## cubic gold arsenide Au3As (Pm-3m)
DFT (PBEsol) results
conventional cell volume (Z = 1): 70.58 Å³

## orthorhombic lithium magnesium chloride Li2MgCl4 (Imma)
r2SCAN meta-GGA results
conventional cell volume (28 atoms): 564.8 Å³

## ZnBeSe2 (P-4m2)
r²SCAN+rVV10 results
conventional cell volume: 78.64 Å³
number of atoms in the cell: 4
volume per atom: 19.66 Å³

## tetragonal Sr2Mn2OSe2F2 (I4/mmm)
r2SCAN meta-GGA results
unit-cell volume (18 atoms): 323.5 Å³
volume per atom: 17.97 Å³

## tetragonal Pb4SnS3Se2 (I4/mmm)
MACE-MPA-0 (machine-learned potential) results
conventional cell volume (20 atoms): 561.8 Å³
volume per atom: 28.09 Å³

## orthorhombic copper manganese titanium sulfide CuMnTiS4 (Imma)
r2SCAN meta-GGA results
unit cell volume (28 atoms): 497.3 Å³
volume per atom: 17.76 Å³

## CuMg2GaSe4 (I-42m)
r2SCAN meta-GGA results
cell volume: 384.3 Å³
number of atoms in the cell: 16
volume per atom: 24.02 Å³

## orthorhombic NbOF3 (Cmcm)
r²SCAN+rVV10 results
unit-cell volume: 256.2 Å³
number of formula units Z: 4

## hexagonal cesium rubidium vanadium oxide Cs2Rb6VO6 (P63cm)
PBE+U results
unit cell volume: 912.6 Å³
number of atoms in the cell: 30

## trigonal intermetallic CoAu3Al4 (P-3m1)
r2SCAN meta-GGA results
unit cell volume: 136.6 Å³
number of atoms in the cell: 8

## cubic cesium sodium fluoride CsNaF2 (Fm-3m)
r²SCAN+rVV10 results
unit cell volume: 293.1 Å³
number of formula units Z: 4

## monoclinic rubidium ruthenium sulfide RbRuS2 (C2/c)
r²SCAN+rVV10 results
unit-cell volume: 408.8 Å³
number of formula units Z: 4

## MgZn4SeTe4 (Imm2)
PET-MAD-S 1.6+D3(BJ) (machine-learned potential) results
cell volume V: 553.8 Å³
number of atoms in the cell: 20

## tetragonal intermetallic MnPd2Zn (P4/mmm)
r2SCAN meta-GGA results
unit cell volume: 57.92 Å³
number of formula units Z: 1

## tetragonal scheelite BiVO4 (I41/a)
vdW-DF2 results
cell volume V (Z = 4): 331.2 Å³

## tetragonal intermetallic Ti3WAl2 (P4/mmm)
HISS results
unit-cell volume: 95.22 Å³
number of atoms in the cell: 6